Computed values

compound & symmetry & system & theory & remark & result \\
\hline
Al$_{3}$AuLa$_{4}$ & P4/mmm & - & r2SCAN meta-GGA & metallic, and in good metals electrons carry most of the heat & K/μ 2.90; longitudinal acoustic velocity 3.54 km/s; sound velocity v$_{T}$ (shear mode) 1.72 km/s; v$_{m}$ 1.93 km/s; Debye temperature 191 K; lower limit of lattice thermal conductivity 0.43 W/m-K \\
K$_{2}$S$_{6}$SnY$_{2}$ & C2/m & Mössbauer hyperfine parameters of 119Sn & r2SCAN+rVV10 & - & δ$_{IS}$ (Sn, rel. to CaSnO$_{3}$ or SnO$_{2}$) 1.06 mm/s; QS(Sn) 0.29 mm/s; main component V$_{zz}$ of the EFG tensor at Sn -3.42 ×10²¹ V/m²; asymmetry parameter η of the Sn EFG tensor 0.28 \\
BiCaPd$_{3}$ & Imma & - & r2SCAN meta-GGA & - & ε″ (interband, 3 eV) 9.8; ε″ (interband, 5 eV) 5.0 \\
Ca3OsO6 & P21/c & - & r2SCAN meta-GGA & - & net magnetic moment μ 0.00 μB/atom \\
S$_{8}$V$_{4}$W & P6$_{3}$/mmc & - & r2SCAN meta-GGA & - & maximum ρλ over the transport axes 429 ×10⁻¹⁶ Ω m²; spin polarization of the current -51 % \\
LiMnO$_{6}$Os & C2 & - & r2SCAN shifted to the HSE06 gap & - & refractive index at 589 nm normal to the ab plane 2.58; n$_{a}$(589 nm) 2.91; refractive index n$_{b}$ at 589 nm 3.19 \\
Ag$_{6}$Ba$_{2}$In & P$\bar{3}$m1 & - & r2SCAN meta-GGA & - & g(E$_{F}$) 0.42 per eV per atom \\
amorphous Al$_{2}$O$_{3}$-Y$_{2}$O$_{3}$-SrO (molar ratio 54.9:22.1:23) & - & - & r2SCAN+rVV10 & a learned potential made the glass & harmonic vibrational heat capacity per unit mass at 500 K 0.716 J g⁻¹ K⁻¹; harmonic vibrational heat capacity per unit mass at 600 K 0.747 J g⁻¹ K⁻¹ \\